formula, symmetry, method, result, experiment
trigonal B2 Ga1 N1 Sb2, "P3m1, no. 156", DFT (r2SCAN), lowest optical phonon at the zone centre (negative if imaginary) 72.45 cm⁻¹; mean linear thermal expansion coefficient at 300 K 7.430 10⁻⁶/K; thermal expansion coefficient across the c axis at 300 K 8.786 10⁻⁶/K; thermal expansion coefficient along the c axis at 300 K 4.718 10⁻⁶/K; mean Grüneisen parameter at 300 K 1.198; heat capacity at constant pressure at 300 K 115.14 J/(mol K), -
orthorhombic As2 In3 P1, "Imm2, no. 44", DFT (r2SCAN), lowest optical phonon at the zone centre (negative if imaginary) 56.48 cm⁻¹; mean linear thermal expansion coefficient at 300 K 5.179 10⁻⁶/K; mean Grüneisen parameter at 300 K 0.673; heat capacity at constant pressure at 300 K 140.64 J/(mol K); entropy at 298.15 K 216.78 J/(mol K), -
trigonal As2 La1 Mg2, "P-3m1, no. 164", DFT (PBEsol), lowest optical phonon at the zone centre (negative if imaginary) 118.8 cm⁻¹; mean linear thermal expansion coefficient at 300 K 12.06 10⁻⁶/K; mean Grüneisen parameter at 300 K 1.443; heat capacity at constant pressure at 300 K 119.95 J/(mol K); entropy at 298.15 K 168.50 J/(mol K), -
cubic Cu3 In1, "Pm-3m, no. 221", DFT (PBEsol), lowest optical phonon at the zone centre (negative if imaginary) 110.9 cm⁻¹; mean linear thermal expansion coefficient at 300 K 18.45 10⁻⁶/K; mean Grüneisen parameter at 300 K 2.476; heat capacity at constant pressure at 300 K 100.72 J/(mol K); entropy at 298.15 K 151.80 J/(mol K), -
orthorhombic Nb1 Si1, "Cmcm, no. 63", DFT (r2SCAN), lowest optical phonon at the zone centre (negative if imaginary) 186.6 cm⁻¹; mean linear thermal expansion coefficient at 300 K 7.539 10⁻⁶/K; mean Grüneisen parameter at 300 K 1.865; heat capacity at constant pressure at 300 K 44.18 J/(mol K); entropy at 298.15 K 48.18 J/(mol K), -
trigonal Cd2 Mg1 S3, "P-3m1, no. 164", DFT (PBEsol), lowest optical phonon at the zone centre (negative if imaginary) 78.31 cm⁻¹; mean linear thermal expansion coefficient at 300 K 16.98 10⁻⁶/K; thermal expansion coefficient across the c axis at 300 K 16.54 10⁻⁶/K; thermal expansion coefficient along the c axis at 300 K 17.87 10⁻⁶/K; mean Grüneisen parameter at 300 K 2.041; heat capacity at constant pressure at 300 K 145.14 J/(mol K), -
rhombohedral Mg1 Pb1 S1 Se1, "R3m, no. 160", DFT (PBEsol), lowest optical phonon at the zone centre (negative if imaginary) 74.25 cm⁻¹; mean linear thermal expansion coefficient at 300 K 17.00 10⁻⁶/K; thermal expansion coefficient across the c axis at 300 K 16.23 10⁻⁶/K; thermal expansion coefficient along the c axis at 300 K 18.56 10⁻⁶/K; mean Grüneisen parameter at 300 K 1.857; heat capacity at constant pressure at 300 K 98.16 J/(mol K), -
half-Heusler VCoGe, -, PET-OMAD-S (machine-learned potential), lowest optical phonon at the zone centre (negative if imaginary) 256.0 cm⁻¹; mean linear thermal expansion coefficient at 300 K 8.961 10⁻⁶/K; mean Grüneisen parameter at 300 K 1.750; heat capacity at constant pressure at 300 K 67.83 J/(mol K); entropy at 298.15 K 74.16 J/(mol K), -
tetragonal Mo1 Nb2 Ru1, "P4/mmm, no. 123", DFT (PBEsol), lowest optical phonon at the zone centre (negative if imaginary) 149.8 cm⁻¹; mean linear thermal expansion coefficient at 300 K 5.630 10⁻⁶/K; thermal expansion coefficient across the c axis at 300 K 5.150 10⁻⁶/K; thermal expansion coefficient along the c axis at 300 K 6.591 10⁻⁶/K; mean Grüneisen parameter at 300 K 1.692; heat capacity at constant pressure at 300 K 95.32 J/(mol K), -
cubic Bi1 Pt1 S1, "P213, no. 198", DFT (PBEsol), lowest optical phonon at the zone centre (negative if imaginary) 51.65 cm⁻¹; mean linear thermal expansion coefficient at 300 K 8.109 10⁻⁶/K; mean Grüneisen parameter at 300 K 1.423; heat capacity at constant pressure at 300 K 72.93 J/(mol K); entropy at 298.15 K 117.54 J/(mol K), -
Sc3In2GaN6, P2/m, DFT (PBEsol), lowest optical phonon at the zone centre (negative if imaginary) 89.70 cm⁻¹; mean linear thermal expansion coefficient at 300 K 10.73 10⁻⁶/K; mean Grüneisen parameter at 300 K 2.163; heat capacity at constant pressure at 300 K 247.4 J/(mol K); entropy at 298.15 K 246.6 J/(mol K), -
hexagonal C2 Si1 Ti1, "P63mc, no. 186", DFT (r2SCAN), lowest optical phonon at the zone centre (negative if imaginary) 107.1 cm⁻¹; mean linear thermal expansion coefficient at 300 K 2.516 10⁻⁶/K; thermal expansion coefficient across the c axis at 300 K 3.618 10⁻⁶/K; thermal expansion coefficient along the c axis at 300 K 0.311 10⁻⁶/K; mean Grüneisen parameter at 300 K 0.629; heat capacity at constant pressure at 300 K 63.60 J/(mol K), -
LiPN2, I-42d, PET-OMAD-S (machine-learned potential), lowest optical phonon at the zone centre (negative if imaginary) 302.7 cm⁻¹; mean linear thermal expansion coefficient at 300 K 6.199 10⁻⁶/K; mean Grüneisen parameter at 300 K 0.951; heat capacity at constant pressure at 300 K 58.80 J/(mol K); entropy at 298.15 K 40.64 J/(mol K), -
monoclinic Hf1 O8 Si2 Sn1, "C2/m, no. 12", DFT (r2SCAN), lowest optical phonon at the zone centre (negative if imaginary) 101.0 cm⁻¹; mean linear thermal expansion coefficient at 300 K 4.186 10⁻⁶/K; mean Grüneisen parameter at 300 K 1.173; heat capacity at constant pressure at 300 K 204.2 J/(mol K); entropy at 298.15 K 167.4 J/(mol K), -
tetragonal Cl4 K2 Ni1, "P4/mmm, no. 123", DFT (PBEsol), lowest optical phonon at the zone centre (negative if imaginary) 83.81 cm⁻¹; mean linear thermal expansion coefficient at 300 K 43.96 10⁻⁶/K; thermal expansion coefficient across the c axis at 300 K 35.85 10⁻⁶/K; thermal expansion coefficient along the c axis at 300 K 60.17 10⁻⁶/K; mean Grüneisen parameter at 300 K 1.375; heat capacity at constant pressure at 300 K 173.04 J/(mol K), -
cubic Ga1 N1 Sc3, "Pm-3m, no. 221", DFT (PBEsol), lowest optical phonon at the zone centre (negative if imaginary) 150.7 cm⁻¹; mean linear thermal expansion coefficient at 300 K 8.031 10⁻⁶/K; mean Grüneisen parameter at 300 K 1.310; heat capacity at constant pressure at 300 K 109.65 J/(mol K); entropy at 298.15 K 124.75 J/(mol K), -
NiAl, Pmmn, DFT (PBEsol), lowest optical phonon at the zone centre (negative if imaginary) 106.7 cm⁻¹; mean linear thermal expansion coefficient at 300 K 12.62 10⁻⁶/K; mean Grüneisen parameter at 300 K 1.891; heat capacity at constant pressure at 300 K 46.26 J/(mol K); entropy at 298.15 K 52.50 J/(mol K), "NiAl (B2 (CsCl type), Pm-3m): linear thermal expansion coefficient = 15.1 10⁻⁶/K; NiAl (Pm-3m): heat capacity = 10.984 cal/(mol K) (298 K); NiAl (cubic, Pm-3m): standard entropy = 54.1 J/(mol K) (298 K)"
tetragonal In5 P3 Sb2, "I-4m2, no. 119", PET-OMAD-S (machine-learned potential), lowest optical phonon at the zone centre (negative if imaginary) 34.16 cm⁻¹; mean linear thermal expansion coefficient at 300 K 1.887 10⁻⁶/K; mean Grüneisen parameter at 300 K 0.224; heat capacity at constant pressure at 300 K 233.8 J/(mol K); entropy at 298.15 K 384.4 J/(mol K), -
GeSi4C5, Imm2, DFT (r2SCAN), lowest optical phonon at the zone centre (negative if imaginary) 199.3 cm⁻¹; mean linear thermal expansion coefficient at 300 K 2.452 10⁻⁶/K; mean Grüneisen parameter at 300 K 0.741; heat capacity at constant pressure at 300 K 139.6 J/(mol K); entropy at 298.15 K 94.66 J/(mol K), -
hexagonal B4 Ta1 V1, "P6/mmm, no. 191", PET-OMAD-S (machine-learned potential), lowest optical phonon at the zone centre (negative if imaginary) 179.6 cm⁻¹; mean linear thermal expansion coefficient at 300 K 6.130 10⁻⁶/K; thermal expansion coefficient across the c axis at 300 K 14.88 10⁻⁶/K; thermal expansion coefficient along the c axis at 300 K -11.36 10⁻⁶/K; mean Grüneisen parameter at 300 K 1.462; heat capacity at constant pressure at 300 K 96.84 J/(mol K), -
Mo2RhNi, P4/mmm, PET-OMAD-S (machine-learned potential), lowest optical phonon at the zone centre (negative if imaginary) 143.9 cm⁻¹; mean linear thermal expansion coefficient at 300 K 9.043 10⁻⁶/K; mean Grüneisen parameter at 300 K 2.335; heat capacity at constant pressure at 300 K 95.64 J/(mol K); entropy at 298.15 K 122.96 J/(mol K), -
Ti2MoRu, Fm-3m, DFT (PBEsol), lowest optical phonon at the zone centre (negative if imaginary) 175.7 cm⁻¹; mean linear thermal expansion coefficient at 300 K 7.238 10⁻⁶/K; mean Grüneisen parameter at 300 K 1.701; heat capacity at constant pressure at 300 K 95.76 J/(mol K); entropy at 298.15 K 115.36 J/(mol K), -
cubic H1 N1 Zr1, "F-43m, no. 216", PET-OMAD-S (machine-learned potential), lowest optical phonon at the zone centre (negative if imaginary) 399.9 cm⁻¹; mean linear thermal expansion coefficient at 300 K 4.623 10⁻⁶/K; mean Grüneisen parameter at 300 K 1.167; heat capacity at constant pressure at 300 K 42.90 J/(mol K); entropy at 298.15 K 39.36 J/(mol K), -
WMn2Si, Fm-3m, DFT-LDA, lowest optical phonon at the zone centre (negative if imaginary) 186.7 cm⁻¹; mean linear thermal expansion coefficient at 300 K 6.341 10⁻⁶/K; mean Grüneisen parameter at 300 K 1.890; heat capacity at constant pressure at 300 K 89.16 J/(mol K); entropy at 298.15 K 93.88 J/(mol K), -
cubic Al1 Cu1 Nb1 Ni1, "F-43m, no. 216", PET-OMAD-S (machine-learned potential), lowest optical phonon at the zone centre (negative if imaginary) 125.6 cm⁻¹; mean linear thermal expansion coefficient at 300 K 12.99 10⁻⁶/K; mean Grüneisen parameter at 300 K 2.174; heat capacity at constant pressure at 300 K 95.68 J/(mol K); entropy at 298.15 K 137.24 J/(mol K), -
monoclinic niobium diphosphide (NbP2), "C2/m, no. 12", DFT (PBEsol), lowest optical phonon at the zone centre (negative if imaginary) 165.9 cm⁻¹; mean linear thermal expansion coefficient at 300 K 5.189 10⁻⁶/K; mean Grüneisen parameter at 300 K 1.131; heat capacity at constant pressure at 300 K 64.23 J/(mol K); entropy at 298.15 K 62.58 J/(mol K), -
wurtzite gallium antimonide (GaSb), -, DFT (PBEsol), lowest optical phonon at the zone centre (negative if imaginary) 37.85 cm⁻¹; mean linear thermal expansion coefficient at 300 K 6.068 10⁻⁶/K; thermal expansion coefficient across the c axis at 300 K 5.758 10⁻⁶/K; thermal expansion coefficient along the c axis at 300 K 6.687 10⁻⁶/K; mean Grüneisen parameter at 300 K 0.679; heat capacity at constant pressure at 300 K 47.76 J/(mol K), "GaSb (F-43m): Grüneisen parameter = 0.75 (high-temperature value, thermal expansion), heat capacity = 48.5 J/(mol K) (298.15 K); GaSb (cubic, F-43m): linear thermal expansion coefficient = 6.1 10⁻⁶/K (single crystal, 300 K); GaSb (zincblende, F-43m): linear thermal expansion coefficient = 6.9 10⁻⁶/K (300 K)"
triclinic Ga1 P1 S1 Se3, "P1, no. 1", DFT (PBEsol), lowest optical phonon at the zone centre (negative if imaginary) 53.03 cm⁻¹; mean electronic relative permittivity 7.461; mean linear thermal expansion coefficient at 300 K 14.47 10⁻⁶/K; mean Grüneisen parameter at 300 K 0.581; heat capacity at constant pressure at 300 K 136.44 J/(mol K); entropy at 298.15 K 205.74 J/(mol K), -
tetragonal Al1 Cd1 Zr2, "P4/mmm, no. 123", PET-OMAD-S (machine-learned potential), lowest optical phonon at the zone centre (negative if imaginary) 98.56 cm⁻¹; mean linear thermal expansion coefficient at 300 K 8.756 10⁻⁶/K; mean Grüneisen parameter at 300 K 1.274; heat capacity at constant pressure at 300 K 94.64 J/(mol K); entropy at 298.15 K 134.12 J/(mol K), -
HgSiN2, I-42d, PET-OMAD-S (machine-learned potential), lowest optical phonon at the zone centre (negative if imaginary) 47.33 cm⁻¹; mean linear thermal expansion coefficient at 300 K 4.379 10⁻⁶/K; mean Grüneisen parameter at 300 K 0.985; heat capacity at constant pressure at 300 K 69.92 J/(mol K); entropy at 298.15 K 84.52 J/(mol K), -
tetragonal Mo1 Rh1, "P4/mmm, no. 123", DFT (r2SCAN), lowest optical phonon at the zone centre (negative if imaginary) 148.2 cm⁻¹; mean linear thermal expansion coefficient at 300 K 7.430 10⁻⁶/K; thermal expansion coefficient across the c axis at 300 K 6.408 10⁻⁶/K; thermal expansion coefficient along the c axis at 300 K 9.473 10⁻⁶/K; mean Grüneisen parameter at 300 K 2.364; heat capacity at constant pressure at 300 K 48.64 J/(mol K), -
FeB-type hafnium monoboride (HfB), -, DFT (PBEsol), lowest optical phonon at the zone centre (negative if imaginary) 125.0 cm⁻¹; mean linear thermal expansion coefficient at 300 K 5.612 10⁻⁶/K; mean Grüneisen parameter at 300 K 1.346; heat capacity at constant pressure at 300 K 39.92 J/(mol K); entropy at 298.15 K 43.76 J/(mol K), -